Simulation summary

At the r2SCAN+U level, Rb6ZnCoO5 (Cm) shows a magnetic moment of 0.23 Bohr magnetons per atom.
At the revPBE+D3 level, hexagonal Laves phase Fe2Nb shows a magnetic moment of 0.13 Bohr magnetons per atom.
According to r2SCAN+rVV10, Cl4O3U2 (C2/m) has a magnetic moment of 0.00 Bohr magnetons per atom.
According to DFT (r2SCAN), Hf2Ni9Zn (P4/mmm) has a magnetic moment of 0.11 Bohr magnetons per atom.
According to DFT (r2SCAN), AmN3Ta (Pnma) has a magnetic moment of 1.00 Bohr magnetons per atom.
At the hybrid DFT (HSE06) level, Au4CoCuNi2 (P4mm) (remark: doubtful: the cell isn't fully relaxed) shows a magnetic moment of 0.58 Bohr magnetons per atom.
At the r2SCAN-L level, SiW2 (Fddd) shows a magnetic moment of 0.00 Bohr magnetons per atom.
According to DFT (r2SCAN), Al2C2Cr3V (P3m1) has a magnetic moment of 0.00 Bohr magnetons per atom.
According to r2SCAN+U, MnO5Zn4 (R3m) has a magnetic moment of 0.00 Bohr magnetons per atom.
At the DFT (PBEsol) level, Ca2O3V (P-3m1) (remark: not the ground state) shows a magnetic moment of 0.48 Bohr magnetons per atom.
According to DFT (r2SCAN), V2Fe3Si (P63/mmc) has a magnetic moment of 0.00 Bohr magnetons per atom.
At the r2SCAN+U level, K3O8V3 (P-3m1) shows a magnetic moment of 0.00 Bohr magnetons per atom.
According to DFT (PBE), CrO6Sc3 (R-3) (remark: in its own antiferromagnetic order) has a magnetic moment of 0.00 Bohr magnetons per atom.
At the r2SCAN+U level, FeLaMoO6Sr (P2_1) shows a magnetic moment of 0.00 Bohr magnetons per atom.
According to r2SCAN+rVV10, Cl8H2HfK (P-1) has a magnetic moment of 0.08 Bohr magnetons per atom.
According to DFT (r2SCAN), F6PuRb (R-3) has a magnetic moment of 0.38 Bohr magnetons per atom.